The neutral Al_Sn defect in tetragonal AlPt5Sn (P4/mmm) (28-atom simulation cell, with respect to the elemental phases) was studied in HSE (remark: doubtful: it includes the strain energy of another functional's geometry), where its E_form equals -0.89 eV.